| compound | space group | method | result |
|---|---|---|---|
| Pt3Ca | R-3m, #166 | DFT (r2SCAN) | states at the Fermi level per eV per atom of its element (Ca 3d) 0.097; states at the Fermi level per eV per atom of its element (Pt 5d) 0.54 |
| FeHo3B7 | Cmcm, #63 | DFT (r2SCAN) | states at the Fermi level per eV per atom of its element (Ho 5d) 0.35; states at the Fermi level per eV per atom of its element (Fe 3d) 0.43; states at the Fermi level per eV per atom of its element (B 2p) 0.070 |
| RuNbB | Pmma, #51 | DFT (r2SCAN) | states at the Fermi level per eV per atom of its element (Nb 4d) 0.73; states at the Fermi level per eV per atom of its element (Ru 4d) 0.65; states at the Fermi level per eV per atom of its element (B 2p) 0.11 |
| Zn3Au13 | P4mm, #99 | DFT (r2SCAN) | states at the Fermi level per eV per atom of its element (Au 5d) 0.080; states at the Fermi level per eV per atom of its element (Zn 3d) 0.004 |